DFT (r2SCAN) gives Ba3Sr7Ca2 (space group P2/m, #10) a volume of 57.7 Å3/atom.